Li4AgF5 (C2/m)
functional: AFQMC on cohesion (with the RPA's size correction)
cohesive energy by AFQMC: 4.08 eV per atom
share of the cohesive energy that comes from correlation: 27.5 %

manganese orthoarsenate (P2_1/c)
functional: r2SCAN+U
net magnetic moment: 0.4 μB/atom

Ta4SnC2As (P-6m2)
functional: hybrid DFT (HSE06)
theoretical band gap: 0.0 eV

HgCu3Rb4F12 (Im-3m)
functional: hybrid DFT (HSE06)
sizes of the largest moments within atomic spheres (Cu): 0.84 μB